Compound  Symmetry  Method  Result
hexagonal LiEu4(CN2)3I3  #194  DFT-r2SCAN  number of electrons in occupied 5d states per Eu atom 0.9; europium 5d band centre (filled states only, valence band top at zero) -5.98 eV; number of electrons in occupied 4f states per Eu atom 6.9; europium 4f band centre (filled states only, valence band top at zero) -0.42 eV; number of electrons in occupied 2p states per C atom 1.9; carbon 2p band centre (filled states only, valence band top at zero) -7.67 eV
hexagonal LaAu2Bi  #194  r²SCAN+rVV10  Re εr at 633 nm wavelength -3.9; imaginary part of the dielectric constant at a wavelength of 633 nm 18